Calculated properties

Calculations on Ba<sub>2</sub>Ca<sub>3</sub>Sr<sub>7</sub> [No. 10] with r2SCAN yield a spin polarisation at the Fermi level of 13 %. Calculations on Hf<sub>2</sub>NbOTi [No. 123] with r2SCAN yield a spin polarisation at the Fermi level of 15 %. Calculations on Cu<sub>8</sub>O<sub>7</sub> [No. 119] with r2SCAN yield a spin polarisation at the Fermi level of -95 %. With r2SCAN, we obtain for As<sub>2</sub>Ba<sub>2</sub>CuNi [No. 187] a spin polarisation at the Fermi level of -27 %.